Computed values

- C14H11O4Rb (C2/c): HSE06 calculated band gap 4.47 eV
- SrAu9Zn3 (C2/m): r2SCAN calculated band gap 0.00 eV
- Ce6Si4S17 (P-1), on the r2SCAN structure: CAM-B3LYP calculated band gap 6.52 eV [expt.: band gap 2.56 eV (triclinic)]
- Cu2AgZn3 (P4/mmm): r2SCAN calculated band gap 0.00 eV